Simulation summary

According to r²SCAN+rVV10, a-Ge19Sb27Se54 (remark: a learned potential made the glass) has a vibrational entropy at 300 K of 5.17 k_B per atom and an E_ZPE of 23.8 meV atom⁻¹.
According to r²SCAN+rVV10, a-As14Ge25Se55Te6 (remark: a learned potential made the glass) has a vibrational entropy at 300 K of 4.88 k_B per atom and an E_ZPE of 27.3 meV atom⁻¹.